Formula; Space group; Theory; Remark; Result
rock-salt SrS; -; PBE; -; "unit cell volume 223.8 Å³; number of formula units Z 4"
Pu-Ni-Au compound PuNi₄Au; F-43m; r2SCAN; -; "cell volume V (24 atoms) 335.3 Å³; volume per atom 13.97 Å³"
Cu6Ag4ZnCd; Amm2; r2SCAN; -; "volume of the unit cell 344.9 Å³; number of formula units Z 2"
Ni-Cu compound Ni₄Cu; C2/m; PBEsol; doubtful: it relaxed to a cell whose proportions differ from the given one's by over 8%; "unit cell volume 105.4 Å³; number of formula units Z 2; volume per atom 10.54 Å³"
MoZrCN; P4mm; PBEsol; -; conventional cell volume (8 atoms) 88.79 Å³
simple cubic Bi; -; PET-MAD-S 1.6 (machine-learned potential); -; "unit cell volume 34.48 Å³; number of atoms in the cell 1"
rock-salt CaO; Fm-3m; rSCAN; -; unit cell volume (8 atoms) 110.3 Å³
beta-Ag₂Te; -; PET-MAD-S 1.6 (machine-learned potential); -; "unit cell volume (Z = 4) 277.4 Å³; volume per atom 23.12 Å³"
monoclinic Ga₂O₃; -; RPBE; -; unit cell volume (Z = 4) 225.6 Å³
zirconium iridium telluride Zr₆IrTe₂; P-62m; PBEsol; -; "volume of the conventional unit cell 190.2 Å³; number of formula units Z 1"
Ba-Hg-Pb compound BaHgPb; P6₃/mmc; SG4; -; volume of the unit cell (6 atoms) 200.4 Å³
barium molybdenum arsenide Ba₃Mo₂As₄; P-1; r2SCAN; -; "unit-cell volume 799.7 Å³; number of formula units Z 3"
Cs2LiSbS4; C2; r2SCAN; -; "cell volume V 531.4 Å³; number of formula units Z 2; volume per atom 33.21 Å³"
trigonal Ge₂Sb₂Te₅; -; rev-vdW-DF2; -; "conventional cell volume (9 atoms) 270.8 Å³; volume per atom 30.09 Å³"
Pb4CdS2Te3; Cm; r2SCAN; -; "volume of the conventional unit cell 615.7 Å³; number of atoms in the cell 20"
TiV3C2N2; I4/mmm; r2SCAN; -; unit cell volume (16 atoms) 143.7 Å³
Zn2InGaO5; Cm; r2SCAN; -; "cell volume 1270 Å³; number of formula units Z 12; volume per atom 11.76 Å³"
Hf4IrRh3As4; P-43m; LAK; -; "unit cell volume 227.9 Å³; number of formula units Z 1; volume per atom 18.99 Å³"
CsNiOs2O8; P-1; r2SCAN+U; -; unit cell volume (Z = 1) 208.9 Å³
Cs₂HfTa₃O₉F₃; P2₁3; r2SCAN; -; cell volume (72 atoms) 1197 Å³
TiTaN; P31m; r2SCAN; -; cell volume V (Z = 3) 114.2 Å³
K₂TiTeO₆; Amm2; PBEsol; -; unit cell volume (Z = 2) 246.8 Å³
iron nickel boride Fe₅Ni₃B₄; Amm2; MACE-MPA-0 (machine-learned potential); -; "conventional cell volume 214.6 Å³; number of atoms in the cell 24"
β-PbO₂; P4₂/mnm; PBEsol; -; "cell volume 85.29 Å³; number of formula units Z 2"
BPSe₂S₂; P-4; r2SCAN+rVV10; -; "conventional cell volume 246.4 Å³; number of formula units Z 2"
molybdenum hydride MoH₂; P6₃mc; PBE; -; "volume of the conventional unit cell 41.88 Å³; number of atoms in the cell 6"
scandium antimonide ScSb₂; P4/nmm; r2SCAN; -; cell volume (Z = 2) 149.5 Å³
copper mercury titanium telluride Cu₂HgTiTe₄; I-42m; BEEF-vdW; -; "unit cell volume (16 atoms) 489.5 Å³; volume per atom 30.59 Å³"
ordered GaSe₀.₅S₀.₅; P-3m1; r2SCAN+rVV10; -; volume of the unit cell (8 atoms) 184.4 Å³
Dy-Cu-Sn compound DyCuSn; P6₃mc; r2SCAN; -; "unit cell volume 127.8 Å³; number of formula units Z 2; volume per atom 21.30 Å³"
rhombohedral NdOF; -; optB86b-vdW; -; volume of the conventional unit cell (hexagonal axes, 18 atoms) 268.6 Å³
Mn-Zn-Ga compound Mn₃Zn₂Ga; P4/mmm; PBE; -; conventional cell volume (6 atoms) 80.94 Å³